Computed values

hexagonal Cs2Fe2O3Se (P6_3mc, #186) / DFT-r2SCAN / net moment per formula unit 0.00 μB
Mg7Zn4SnO12 (P3m1) / r2SCANh / net moment per formula unit 0.00 μB
hexagonal GdHSe (P-6m2, #187) / DFT-PBE / net moment 0.00 μB/formula unit
layered LiVO2 / vdW-DF3-opt2 (remark: in its own antiferromagnetic order) / net magnetic moment 0.00 μB/formula unit